Computed values

Calculations on a defect pair of a Ga substitutional on Al and a Ti substitutional on Al in alpha-Al2O3 with HSE06 (remark: shallow levels aren't counted) yield a highest thermodynamically stable charge state of 1 e and a lower limit of the stable charge-state range of -3 e.
With HSE06, we obtain for a defect pair of a C substitutional on N and a C substitutional on N in beta-Si3N4 (remark: shallow levels aren't counted) a highest thermodynamically stable charge state of 0 e and a lower limit of the stable charge-state range of -2 e.
Calculations on a defect pair of a Cl substitutional on O and a Zn monovacancy in wurtzite ZnO with HSE06 (remark: shallow levels aren't counted) yield a highest thermodynamically stable charge state of 1 e and a lower limit of the stable charge-state range of -1 e.
With HSE06, we obtain for a defect pair of a C substitutional on Si and a N substitutional on O in alpha-quartz SiO2 [P3_221] (remark: C_Si–N_O(+2) has rearranged away from the named sites; shallow levels aren't counted) a highest thermodynamically stable charge state of 2 e.
With HSE06, we obtain for a defect pair of an In substitutional on Ga and a Ti substitutional on Ga in β-Ga2O3 [C2/m] (remark: shallow levels aren't counted) a highest thermodynamically stable charge state of 1 e and a lower limit of the stable charge-state range of 0 e.